Simulation summary

* Sr4O3F2 (C2/m, #12), (0 1 0)-oriented surface, slab thickness = 3.6 Å: HSE06 calculated minimum direct band gap 3.064 eV
* BaCdBiF (P4/nmm), on the lattice of BaMgBiF: HSE06 calculated minimum direct band gap 0.832 eV
* M-type lutetium orthotantalate, -0.8% biaxial strain parallel to (001): r2SCAN+SOC calculated minimum direct band gap 4.622 eV
* Rb2SrCdCl6 (Fm-3m), on the lattice of Cs2SrCdCl6: HSE06 calculated minimum direct band gap 5.519 eV